Simulation summary

MACE-MPA-0 (machine-learned potential) run on CSi2O6 (space group C2) finished: conventional cell volume = 193.0 Å³, number of atoms in the cell = 18
BLYP run on Ag1 Sb1 Sn2 (space group P4/mmm) finished: conventional cell volume (4 atoms) = 110.7 Å³, volume per atom = 27.68 Å³
r²SCAN+rVV10 run on As1 Bi2 Rb3 (space group C2/c) finished: conventional cell volume (24 atoms) = 992.2 Å³
PBEsol run on Ag6 Cs2 Cu44 K1 (space group P-3m1) finished: conventional cell volume (Z = 1) = 865.0 Å³
r²SCAN+D4 run on Al2 Hf1 S4 (space group P6_3/mmc) finished: conventional cell volume (14 atoms) = 282.7 Å³
HSE06 run on As1 Ca2 In1 N4 (space group Pmn2_1) finished: conventional cell volume (Z = 2) = 243.7 Å³
r2SCAN run on Ge2 Se1 Te1 (space group Cm) finished: conventional cell volume = 206.6 Å³, number of atoms in the cell = 8
PET-MAD-S 1.6 (machine-learned potential) run on Cs2CaMgF6 (space group Fm-3m) finished: conventional cell volume = 653.3 Å³, number of atoms in the cell = 40